DFT results

[r2SCAN] DyMn6Sn6 (space group No. 191): unit cell volume = 250.8 Å³, number of atoms in the cell = 13
[r2SCAN] Ta5Mn4Co (space group P4/mmm): unit cell volume (Z = 1) = 141.9 Å³
[PBEsol] rock-salt InSb (space group Fm-3m): unit cell volume (8 atoms) = 220.0 Å³
[MACE-MPA-0 (machine-learned potential)] CoPtAs (space group No. 129): unit cell volume (Z = 2) = 84.07 Å³
[PET-MAD-S 1.6 (machine-learned potential)] RaCaSe2 (space group No. 166): unit cell volume (hexagonal axes, 12 atoms) = 394.0 Å³, volume per atom = 32.83 Å³
[MACE-MPA-0 (machine-learned potential)] alpha-Zr (space group P63/mmc): unit cell volume = 46.93 Å³, number of atoms in the cell = 2
[rVV10] Y2O2BrI (space group P4mm): unit cell volume (6 atoms) = 134.3 Å³
[WC] zinc-blende beryllium oxide: unit cell volume = 55.45 Å³, number of formula units Z = 4
[r2SCAN-L] MoIr3Pt4 (space group No. 139): unit cell volume = 243.2 Å³, number of formula units Z = 2
[PET-OMAD-S (machine-learned potential)] Ga5In3N8 (space group No. 156): unit cell volume (16 atoms) = 206.5 Å³
[r2SCAN] Ag3Bi2SbSe6 (space group No. 164): unit cell volume = 293.4 Å³, number of atoms in the cell = 12
[PBEsol] KBrCl2 (space group No. 166): unit cell volume (hexagonal axes) = 475.4 Å³, number of formula units Z = 3, volume per atom = 39.62 Å³
[r2SCAN0] nickel orthovanadate (Ni3V2O8) (space group No. 64): unit cell volume (Z = 4) = 546.5 Å³
[PBEsol] tungsten dinitride (WN2) (space group No. 194): unit cell volume (6 atoms) = 56.66 Å³
[optB88-vdW] chalcopyrite cadmium tin phosphide (space group No. 122): unit cell volume (16 atoms) = 427.2 Å³
[GFN1-xTB (tight binding)] Bi3Se4 (space group No. 166) (remark: doubtful: it relaxed to a cell whose proportions differ from the given one's by over 8%): unit cell volume (hexagonal axes, Z = 3) = 542.2 Å³
[LDA] ScLaLuAlO6 (space group No. 146): unit cell volume (hexagonal axes) = 341.1 Å³, number of formula units Z = 3, volume per atom = 11.37 Å³
[r2SCAN+rVV10] MgAgAs-type ErPdSb: unit cell volume (Z = 4) = 274.1 Å³
[r2SCAN] B2 ruthenium aluminide (space group No. 221): unit cell volume (2 atoms) = 26.52 Å³
[r2SCAN] K8SeS3 (space group No. 221): unit cell volume (12 atoms) = 418.0 Å³, volume per atom = 34.83 Å³
[PBEsol] Cs2AuAsBr6 (space group Fm-3m): unit cell volume (40 atoms) = 1260 Å³, volume per atom = 31.49 Å³
[r2SCAN] Ga5AgSeS7 (space group R3m): unit cell volume (hexagonal axes, Z = 3) = 825.1 Å³, volume per atom = 19.64 Å³
[SevenNet-l3i5 (machine-learned potential)] HgZnSe2 (space group No. 156): unit cell volume = 542.9 Å³, number of formula units Z = 5
[PBEsol] Sc2GeSe4 (space group C2/m): unit cell volume = 329.9 Å³, number of formula units Z = 2
[rev-vdW-DF2] TiSn3S7Se (space group No. 156): unit cell volume (12 atoms) = 271.0 Å³
[r2SCAN] ZrPdPtZn (space group F-43m): unit cell volume (Z = 4) = 262.2 Å³
[HISS+SOC] Zr3ZnN (space group No. 221): unit cell volume = 86.23 Å³, number of atoms in the cell = 5
[PET-OMat-S (machine-learned potential)] MoW2O9 (space group Cmmm): unit cell volume (Z = 2) = 371.9 Å³
[B3LYP] CaZn2P2 (space group No. 164): unit cell volume (5 atoms) = 100.2 Å³
[r2SCAN] GaAl2BN4 (space group No. 4): unit cell volume = 807.2 Å³, number of formula units Z = 10, volume per atom = 10.09 Å³
[PET-OMat-S (machine-learned potential)] WMoIrCo4Cu (space group No. 6): unit cell volume = 99.07 Å³, number of atoms in the cell = 8
[OFR2] Ru2RhAl3 (space group No. 65): unit cell volume = 157.8 Å³, number of formula units Z = 2